{"formula": "Li4 Sn1", "sg": "R-3m, rhombohedral", "xc": "DFT-PBEsol", "electron-phonon resistivity at 300 K along the direction of highest conductivity [μΩ cm]": 26.59, "resistivity anisotropy ρ_max/ρ_min": 1.56, "resistivity due to phonon scattering at 77 K, calculated with Ziman's formula [μΩ cm]": 5.21, "phonon-limited TCR at 300 K [% per K]": 0.370, "Drude scattering time τ at 300 K [fs]": 10.6, "PBEsol plasma energy [eV]": 3.91}